First-principles data

orthorhombic indium gallium phosphide (In3GaP4) (Amm2) was studied in r2SCAN, where its unit-cell volume (16 atoms) equals 389.0 Å³. monoclinic SnSO3 (P21/m) was studied in PBEsol, where its cell volume V equals 146.8 Å³ and its number of atoms in the cell equals 10. orthorhombic potassium rhodium telluride (K2RhTe2) (Immm) was studied in r2SCAN+rVV10, where its conventional cell volume equals 317.4 Å³, its number of atoms in the cell equals 10 and its volume per atom equals 31.74 Å³. spinel tin nitride was studied in PBEsol, where its unit cell volume (Z = 8) equals 739.9 Å³. Sn2GeSi (I-42d) was studied in r2SCAN+rVV10+SOC, where its volume of the conventional unit cell equals 442.0 Å³ and its number of formula units Z equals 4. Within HSE06, cubic cesium indium fluoride (Cs3InF6) (Fm-3m) is found to have a unit cell volume of 941.2 Å³, a number of atoms in the cell of 40 and a volume per atom of 23.53 Å³. Within r2SCAN+rVV10, monoclinic Ta4BS5 (C2/m) is found to have a volume of the unit cell of 345.8 Å³ and a number of atoms in the cell of 20. orthorhombic strontium calcium copper nitride (SrCaCuN) (Cmcm) was studied in PET-OMat-S (machine-learned potential), where its volume of the unit cell equals 347.4 Å³ and its number of formula units Z equals 4. Within RPBE, K2ReH9 (P-62m) is found to have a volume of the unit cell of 486.4 Å³ and a number of atoms in the cell of 36. orthorhombic SrRu2GeSi (Fdd2) was studied in PBE, where its cell volume V (40 atoms) equals 808.8 Å³ and its volume per atom equals 20.22 Å³. triclinic AgHg2Xe2I5 (P1) was studied in r2SCAN+D4, where its unit cell volume equals 906.6 Å³, its number of atoms in the cell equals 20 and its volume per atom equals 45.33 Å³. Within PBEsol, PdPt3As8 (R-3) is found to have a cell volume (hexagonal axes) of 643.8 Å³ and a number of formula units Z of 3.